Calculated properties

[r²SCAN] La2WO6 (P2/c): field gradient Vzz (W) = -26.9 ×10²¹ V/m², field gradient's asymmetry (W) = 0.42
[r²SCAN] orthorhombic ordered Cs₀.₇₅Na₀.₂₅Pb (Cmcm, no. 63): field gradient Vzz (Na) = -1.50 ×10²¹ V/m², field gradient's asymmetry (Na) = 0.06, quadrupole coupling size (Na) = 3.77 MHz, highest NQR line (Na) = 1.89 MHz
[r²SCAN] orthorhombic scandium chromium carbide (Sc₃CrC₄) (Immm, no. 71): field gradient Vzz (Cr) = 4.67 ×10²¹ V/m², field gradient's asymmetry (Cr) = 0.34, quadrupole coupling size (Cr) = 16.9 MHz, highest NQR line (Cr) = 8.63 MHz, field gradient Vzz (C) = 1.59 ×10²¹ V/m², field gradient's asymmetry (C) = 0.27
[r²SCAN] trigonal Sr₃LaAl₈ intermetallic (P3m1, no. 156): field gradient Vzz (La) = 3.23 ×10²¹ V/m², field gradient's asymmetry (La) = 0.00, quadrupole coupling size (La) = 16.1 MHz, highest NQR line (La) = 3.45 MHz
[r²SCAN+rVV10] tetragonal calcium bismuth fluoride (Ca₅Bi₃F) (I4/mcm, no. 140): field gradient Vzz (F) = 0.36 ×10²¹ V/m², field gradient's asymmetry (F) = 0.00
[r²SCAN+rVV10] monoclinic C₁₂H₁₃ClO (Cc, no. 9): field gradient Vzz (O) = 16.5 ×10²¹ V/m², field gradient's asymmetry (O) = 0.67, quadrupole coupling size (O) = 10.2 MHz, highest NQR line (O) = 2.85 MHz, field gradient Vzz (Cl) = 34.8 ×10²¹ V/m², field gradient's asymmetry (Cl) = 0.12
[r²SCAN+rVV10] PdPtBr6 (P-31m): field gradient Vzz (Br) = 48.1 ×10²¹ V/m², field gradient's asymmetry (Br) = 0.86, quadrupole coupling size (Br) = 359 MHz, highest NQR line (Br) = 201 MHz
[r²SCAN] monoclinic Bi₅O₂S₅ (C2/m, no. 12): field gradient Vzz (O) = 5.03 ×10²¹ V/m², field gradient's asymmetry (O) = 0.44, quadrupole coupling size (O) = 3.11 MHz, highest NQR line (O) = 0.902 MHz
[r²SCAN] AlB2-type YB₂: field gradient Vzz (Y) = -0.27 ×10²¹ V/m², field gradient's asymmetry (Y) = 0.00, field gradient Vzz (B) = 0.32 ×10²¹ V/m², field gradient's asymmetry (B) = 0.00, quadrupole coupling size (B) = 0.311 MHz, highest NQR line (B) = 0.156 MHz
[r²SCAN+rVV10] orthorhombic potassium manganese titanium sulfide (K₂MnTiS₄) (Fddd, no. 70): field gradient Vzz (K) = 1.27 ×10²¹ V/m², field gradient's asymmetry (K) = 0.29, quadrupole coupling size (K) = 1.85 MHz, highest NQR line (K) = 0.938 MHz, field gradient Vzz (Mn) = -3.96 ×10²¹ V/m², field gradient's asymmetry (Mn) = 0.44
[r²SCAN+rVV10] BrF4·2HF (Pc): field gradient Vzz (Br) = -94.9 ×10²¹ V/m², field gradient's asymmetry (Br) = 0.00, quadrupole coupling size (Br) = 708 MHz, highest NQR line (Br) = 354 MHz
[r²SCAN] Y3Cu2B2N3 (I4/mmm): field gradient Vzz (Cu) = -2.26 ×10²¹ V/m², field gradient's asymmetry (Cu) = 0.00, quadrupole coupling size (Cu) = 12.0 MHz, highest NQR line (Cu) = 6.01 MHz, field gradient Vzz (B) = -1.66 ×10²¹ V/m², field gradient's asymmetry (B) = 0.00